Calculated properties

Within EAM (force field), Pt₅Co₄ (space group No. 139) is found to have a softest optical mode frequency at q = 0 (negative if unstable) of 92.85 cm^-1. Within r2SCAN meta-GGA, PdNb₂ (space group No. 69) (biaxially strained by +1% in the (100) plane, cell otherwise fixed) is found to have a softest optical mode frequency at q = 0 (negative if unstable) of 77.09 cm^-1. Within r2SCAN meta-GGA, Ca4BiTe2Br (space group I4/mmm) (at 0.5 GPa) is found to have a softest optical mode frequency at q = 0 (negative if unstable) of 53.13 cm^-1. Co₂Mo (space group No. 71) (biaxially strained by +3% in the (001) plane, cell otherwise fixed) was studied in DFT (PBEsol), where its softest optical mode frequency at q = 0 (negative if unstable) equals 128.4 cm^-1.